crystal; symmetry; case; theory; remark; result
orthorhombic Nb3N; Pnma; -; r2SCAN meta-GGA; -; "Drude plasma frequency 1.45 eV; √⟨v_F²⟩ 2.12 ×10⁵ m/s; ρ0λ product 56.4 ×10⁻¹⁶ Ω m²; minimum unscreened plasma frequency 1.37 eV; maximum plasma frequency 1.59 eV; resistivity × MFP along the best axis 49.2 ×10⁻¹⁶ Ω m²"
NiVTe; P-3m1; -; r2SCAN+rVV10; -; "shear elastic modulus 25.1 GPa; modulus of elasticity in tension 64.2 GPa; Poisson ratio (ν) 0.28; crystallographic density Dx 7.08 g cm⁻³; bulk modulus 40.0 GPa; universal anisotropy 2.7"
tetragonal AgAl5Se8; P-42m; T = 300 K; r2SCAN+rVV10; -; "intragrain lattice thermal conductivity along a for a grain size of 100 nm 2.6 W/m·K; phonon thermal conductivity in the b direction inside one 100 nm grain 2.6 W/m·K; c-axis lattice thermal conductivity of a single 100 nm grain 0.41 W/m·K"
CuHg2AlSe4; I-4; (102) surface; band alignment (HSE06, as a correction to r2SCAN+rVV10); -; "CBM energy above the H⁺/H₂ level at pH 7 (HSE06) -0.88 eV; VBM offset below the O₂/H₂O redox level at pH 7 (HSE06) 0.53 eV; lower of the HER and OER driving forces at pH 7 for the most stable facet (HSE06) -0.88 eV"
rhombohedral BiMgFe2O6; R3; -; r2SCAN+U; -; "shear elastic modulus 71.8 GPa; modulus of elasticity in tension 187 GPa; Poisson ratio (ν) 0.30; crystallographic density Dx 6.47 g cm⁻³; bulk modulus 157 GPa; universal anisotropy 0.17"
triclinic Zn2V4O9; P-1; -; r2SCAN+U+rVV10; -; atomic volume 10.0 Å^3/atom
rhombohedral MgWCl6; R-3; -; HSEsol; doubtful: the run may have ended in a false, metastable or unconverged electronic or spin state; lowest ω_opt(Γ) (< 0 if imaginary) -129.0 cm⁻¹
V3Ge0.75Ga0.25; Pm-3n; random alloy; r2SCAN meta-GGA; -; "⟨dNN(V–Ge)⟩ 2.66 Å; ⟨dNN(V–Ga)⟩ 2.67 Å"
trigonal Ca3C18F2; P3m1; -; r2SCAN+rVV10; -; "elongation of the equilibrium crystal shape 1; area fraction of the dominant facet family in the Wulff shape 63 %; mean surface energy of the equilibrium morphology 1.11 J/m^2"
triclinic Na2CoSi4O10; P-1; -; HSE06 hybrid DFT; -; calculated minimum direct energy gap 4.53 eV
Ti3CTe3; P21/m; -; r2SCAN+rVV10; -; DOS at EF with SOC 0.38 per eV per atom
cubic BaSnO3 (100)/monoclinic V2Se9 (110) interface; -; -; r2SCAN+rVV10; -; "work per unit area to separate the interface into two free surfaces 0.710 J/m^2; minimum interfacial distance 1.68 Å; interfacial dipole -0.447 eV"
hexagonal Ta3W3SiGe2; P-6; -; PET-OMat-S (machine-learned potential); -; "shear modulus (VRH average) 106.3 GPa; Young's modulus E in the Hill approximation 275.3 GPa; maximum zone-centre vibrational frequency of the computational cell 388.3 cm⁻¹; mixing energy relative to TaWSi and TaWGe in the P-62m structure 16.04 meV/atom; isotropic Poisson ratio (VRH) 0.295; polycrystalline longitudinal sound velocity 5.007 km/s"
monoclinic CuAuBr4; C2/c; -; r2SCAN+rVV10; -; atomic volume 27.5 Å^3/atom
rhombohedral Cu3Mn3Te8; R-3m; -; r2SCAN with spin–orbit coupling; -; "MAE per unit volume 1.38 MJ/m³; MCA energy 1.0 meV per magnetic atom; μ₀H_K 10 T; magnetic hardness parameter √(K/(μ₀M_s²)) 3.97; theoretical (BH)_max 22 kJ/m³; spin contribution to the magnetization 0.33 T"
La2PtZn3Al4; P-4m2; -; r2SCAN meta-GGA; -; "400–700 nm absorption cross section per volume of a sphere in water in the small-particle limit 16 μm²/μm³; 700–1350 nm absorption cross section per volume of a sphere in water in the small-particle limit 6.0 μm²/μm³"
LN-type zinc metatitanate; -; [0001] axis strained uniaxially by +2.4%; HSE06 hybrid DFT; -; ⟨ε⊥⟩ -0.526 %
KSrI2Br; Cmcm; -; r2SCAN+rVV10; -; "hull distance 17 meV/atom; E_coh 3.44 eV atom⁻¹; crystallographic density Dx 3.85 g cm⁻³; ΔEf with SOC -1.976 eV atom⁻¹"
monoclinic RbLiTiF6; P21/c; -; TASK; -; calculated smallest vertical gap minus fundamental gap at the TASK level 0.00 eV
hexagonal BaPt3Ag2; P6/mmm; -; HSEsol; -; lowest ω_opt(Γ) (< 0 if imaginary) 25.29 cm⁻¹
orthorhombic Nb4Mn3Ru; Pmmm; -; r2SCAN meta-GGA; -; "C11 431 GPa; C12 142 GPa; C13 139 GPa; C22 369 GPa; C23 205 GPa; C33 366 GPa"
trigonal Li2Zn11Ni9Mn2O24; P-3m1; -; r2SCAN+U; the magnetic order is undecided; "maximum atomic magnetic moment μ_max 4.20 Bohr magnetons; magnetisation μ0M 0.05 T; energy advantage of parallel spin alignment over the best alternative arrangement -7 meV per magnetic atom"
CsRbMgCdP2; Pmm2; -; DFT (PBEsol); doubtful; static relative permittivity 13.1
MgRh3; I4/mmm; -; r2SCAN meta-GGA; -; "optical dielectric constant (real part, 633 nm) -14; Im(ε) at 633 nm 34"